{"formula": "O8Si2SnTi", "sg": "Immm", "xc": "MACE-MPA-0 (machine-learned potential)", "cell volume V (24 atoms) [Å³]": 233.7, "volume per atom [Å³]": 9.738}
{"formula": "AlSn4Tl3", "sg": "Cmmm", "xc": "PBEsol", "cell volume V [Å³]": 420.7, "number of formula units Z": 2}
{"formula": "CoNiSi2Ti2", "sg": "P21/m", "xc": "r2SCAN", "cell volume V [Å³]": 154.5, "number of atoms in the cell": 12}
{"formula": "Br6InLi2Rb", "sg": "R-3", "xc": "PET-MAD-S 1.6 (machine-learned potential)", "cell volume V (hexagonal axes) [Å³]": 984.8, "number of atoms in the cell": 30}
{"formula": "Cu3Ga3Hg2Sn4Te16", "sg": "P-4", "xc": "HSE06", "cell volume V [Å³]": 924.8, "number of formula units Z": 1}
{"formula": "Ni5Pt5W2", "sg": "C2/m", "xc": "r2SCAN", "cell volume V (24 atoms) [Å³]": 321.6, "volume per atom [Å³]": 13.40}
{"formula": "F2O8Zn9", "sg": "P-4m2", "xc": "r2SCAN", "cell volume V (Z = 1) [Å³]": 226.5}
{"formula": "Ba2CoO6Sc2", "sg": "Fmmm", "xc": "PBE+U", "cell volume V [Å³]": 709.3, "number of formula units Z": 4, "volume per atom [Å³]": 16.12}
{"formula": "fluorite-type PtGa2", "sg": "Fm-3m", "xc": "r2SCAN", "cell volume V [Å³]": 208.9, "number of atoms in the cell": 12}
{"formula": "Pt5ZnAs", "sg": "P4/mmm", "xc": "r2SCAN", "cell volume V [Å³]": 109.6, "number of atoms in the cell": 7}
{"formula": "CoSi2Ti3", "sg": "Pnnm", "xc": "PBEsol", "cell volume V (Z = 2) [Å³]": 167.1}
{"formula": "InCu2Sb", "sg": "P-6m2", "xc": "AM05", "cell volume V (4 atoms) [Å³]": 74.49}
{"formula": "C2Ge2Pb5Sn", "sg": "R3m", "xc": "r2SCAN", "cell volume V (hexagonal axes) [Å³]": 771.5, "number of atoms in the cell": 30}
{"formula": "CsMn4AsSe3", "sg": "Amm2", "xc": "r2SCAN+rVV10", "cell volume V (Z = 2) [Å³]": 522.2}
{"formula": "Ca2Pt9In2Ga6", "sg": "R-3m", "xc": "r2SCAN", "cell volume V (hexagonal axes, Z = 3) [Å³]": 990.1}
{"formula": "O2RbSc", "sg": "P63/mmc", "xc": "rev-vdW-DF2", "cell volume V [Å³]": 117.2, "number of atoms in the cell": 8, "volume per atom [Å³]": 14.65}
{"formula": "AsLuTe2Th", "sg": "Cmcm", "xc": "r2SCAN", "cell volume V (20 atoms) [Å³]": 599.0}
{"formula": "Hf2NZr", "sg": "P4/nmm", "xc": "PBEsol", "cell volume V (8 atoms) [Å³]": 135.2}
{"formula": "CdMgSSe", "sg": "P63mc", "xc": "PET-OMat-S (machine-learned potential)", "cell volume V [Å³]": 211.4, "number of atoms in the cell": 8, "volume per atom [Å³]": 26.42}
{"formula": "As2CCa5", "sg": "P21/c", "xc": "r2SCAN", "cell volume V [Å³]": 803.5, "number of formula units Z": 4, "volume per atom [Å³]": 25.11}
{"formula": "Al3As4In2N", "sg": "Imm2", "xc": "HSE06", "cell volume V (Z = 2) [Å³]": 436.9}
{"formula": "Ag2AlCuIn2Mg6", "sg": "P4/mmm", "xc": "r2SCAN", "cell volume V (12 atoms) [Å³]": 231.5}
{"formula": "EuO6SrTiZr", "sg": "F-43m", "xc": "r2SCAN", "cell volume V [Å³]": 520.0, "number of formula units Z": 4}
{"formula": "GeSSe5Sn2", "sg": "Cm", "xc": "PET-OMat-S+D3(BJ) (machine-learned potential)", "cell volume V [Å³]": 434.5, "number of atoms in the cell": 18, "volume per atom [Å³]": 24.14}